Calculations on Nb2Ru3Zn2 (C2/m) with r²SCAN yield a spectral reflectance R(λ) at 450 nm of 58 %, a spectral reflectance R(λ) at 550 nm of 56 %, a spectral reflectance R(λ) at 633 nm of 57 % and a spectral reflectance R(λ) at 650 nm of 57 %.
With r²SCAN, we obtain for CaGeMg (Pnma) (absolute temperature 300 K) a wavenumber below which vibrational modes carry 50% of the heat current of 72 1/cm and a wavenumber below which vibrational modes carry 90% of the heat current of 131 1/cm.
Calculations on C18H12IN3O3 (P-1) with r²SCAN+D3(BJ)-ATM yield a theoretical bandgap of 2.24 eV.
Calculations on CdNa2Se2 (P3m1) with r²SCAN+rVV10 yield a principal EFG component Vzz at the Cd site of -4.84 ×10²¹ V/m² and a quadrupole asymmetry parameter for cadmium of 0.00.
Calculations on C3Cr4Ge3Ti2 (C2/c) with r²SCAN yield an avg. Bader charge (Ti) of 1.57 e, an avg. Bader charge (Cr) of 1.05 e, an avg. Bader charge (Ge) of -0.75 e and an avg. Bader charge (C) of -1.69 e.
Calculations on Na2SrAl4Si4O16 (Iba2) with r²SCAN yield a Si–O nearest-neighbor distance of 1.61 Å, an Al–O nearest-neighbor distance of 1.72 Å, a Na–O nearest-neighbor distance of 2.33 Å and a Sr–O nearest-neighbor distance of 2.67 Å.
With r²SCAN, we obtain for BeHgSe2 (I-42d) a mean Bader atomic volume of mercury of 25.3 Å³, a mean Bader atomic volume of beryllium of 2.4 Å³ and a mean Bader atomic volume of selenium of 30.9 Å³.
Calculations on Cs2IrNiO6 (P-3m1) with r²SCAN+U yield a hole effective mass in the ab plane of 6.9 m_e and an effective hole mass along the crystallographic c axis of 6.8 m_e.
With r²SCAN+rVV10, we obtain for C24H16Cu2FeI4N8 (P-1) a shear modulus μ of 7.8 GPa, a tensile modulus of 20.7 GPa, a Poisson ratio of 0.33, a calculated density of 2.72 g/cm³, a K of 18.5 GPa and an A^U of 2.7.
With r²SCAN+U+rVV10, we obtain for Tl2MnF5·H2O(100) surface (Cmcm) (terminated by Tl over F, from the bulk band edges) a surface ionization potential (IP) of 6.07 eV.
With PBEsol+DMFT at 600 K with a fixed double counting, we obtain for CoPd3Sb4Y4 (P-43m) (double counting: fixed, bands: pbesol, kelvin: 600) a smaller of the magnetic-ion shares of the valence and conduction band edge states in DMFT, taken as 0 when no gap exists or a wide band sets it of 0.00 %.
With r²SCAN, we obtain for Zr2Cu3Zn9 (Cmcm) a Zr 4d PDOS at EF (states/eV/Zr atom) of 1.54, a Cu 3d PDOS at EF (states/eV/Cu atom) of 0.091 and a Zn 3d PDOS at EF (states/eV/Zn atom) of 0.014.
Calculations on AsBa2Ca2OSb (I4mm) with r²SCAN+rVV10 yield a convex hull distance ΔE_hull of 8 meV atom⁻¹, an atomization energy per atom of 4.46 eV atom⁻¹, a calculated density of 4.75 g/cm³ and a ΔEf with SOC of -1.952 eV atom⁻¹.
Calculations on AlNbRh2(110) surface (P4/mmm) (6.1-Å-thick slab) with LDA (remark: doubtful: it includes the strain energy of another functional's geometry) yield a γ_surf of 2.65 J/m^2.
Calculations on a Cl_O-V_O pair in monoclinic O2Zr with HSE (remark: Cl_O–v_O(+5) may not be converged; shallow levels aren't counted) yield a highest stable charge state q_max of 5 e.
With r²SCAN+rVV10, we obtain for SrLaI2Br2 (C2/c) a g(EF) of 0.095 per eV per atom.
With r²SCAN+U, we obtain for bonshtedtite (CFeNa3O7P) an electron effective mass m* of 1.60 m_e.
Calculations on the tetragonal AgInS2(110)/cubic GaAs(110) interface with r²SCAN+rVV10 with HSE06 band edges (remark: not checked against measurements) yield a valence band discontinuity ΔEv (positive if higher in AgInS2) of -0.92 eV and a conduction band discontinuity ΔEc (positive if higher in AgInS2) of -0.77 eV.
With HSE06 + SOC, we obtain for electrons as charge carriers in KNaO4S (P3m1) a thermoelectric power (TEP) at 300 K with doping of 1e+18 per cubic centimetre of -417 uV/K, a thermoelectric power (TEP) at 300 K with doping of 1e+19 per cubic centimetre of -225 uV/K and a thermoelectric power (TEP) at 300 K with doping of 1e+20 per cubic centimetre of -75 uV/K.
Calculations on LiTl2CrCl6 (P-3m1) with r²SCAN+U+rVV10 yield a heat of formation of -1.48 eV atom⁻¹.
Calculations on AgBa2Cu3O4 (C2/m) (-2% uniaxial strain parallel to [010]) with r²SCAN yield a strain energy of 1.810 meV atom⁻¹ and an applied uniaxial stress (σ > 0 for tension) of -1.734 GPa.
With r²SCAN + SOC, we obtain for CuGe2P3 (Cc) (remark: The undoped crystal's own electrons and holes change the coefficient by 10 μV/K or more up to 10¹⁸ per cm³ at 300 K, up to 10¹⁹ at 600 K and up to 10²⁰ at 900 K, and the second set's often at heavier doping and lower temperature too. Those values, of which some even have their sign reversed, hang on the gap, and on giving electrons and holes the same relaxation time. r2SCAN usually makes a gap too narrow. HSE06 gives these bands a gap of 0.64 eV) an electrical conductivity divided by relaxation time (undoped, third-best conducting axis, 300 K) of 0.025 ×10¹⁸ per Ω m s, an electrical conductivity divided by relaxation time (undoped, third-best conducting axis, 600 K) of 0.41 ×10¹⁸ per Ω m s and an electrical conductivity divided by relaxation time (undoped, third-best conducting axis, 900 K) of 1.4 ×10¹⁸ per Ω m s.
Calculations on CMg3Te(210) surface (Pm-3m) with r²SCAN+rVV10 yield a γ_surf of 1.14 J/m^2.
Calculations on the point defect P_S in Li4S5Zn3 (P-4m2) with the study of a defect (r²SCAN, along one configuration coordinate) yield a defect Huang-Rhys factor S of 7.4.